Y3ScS6 (space group P21/m, monoclinic) | DFT-r2SCAN | vibrational entropy (50 K) 20 J/(mol K) | vibrational entropy (100 K) 80 J/(mol K) | vibrational entropy (200 K) 199 J/(mol K) | vibrational entropy (298 K) 286 J/(mol K) | vibrational entropy (600 K) 452 J/(mol K) | vibrational entropy (1000 K) 578 J/(mol K)
barium hydride nitride (Ba2NH) (space group R-3m, rhombohedral) | DFT-r2SCAN | vibrational entropy (50 K) 22.8 J/(mol K) | vibrational entropy (100 K) 54.8 J/(mol K) | vibrational entropy (200 K) 100.0 J/(mol K) | vibrational entropy (298 K) 132.4 J/(mol K) | vibrational entropy (600 K) 196.0 J/(mol K) | vibrational entropy (1000 K) 245.6 J/(mol K)